MgZn3O4 [Cm]
functional: r²SCAN
specific heat at 300 K: 0.552 J/(g K)

Al2SrGe2 [P-3m1, no. 164]
functional: r²SCAN
specific heat at 300 K: 0.409 J/(g K)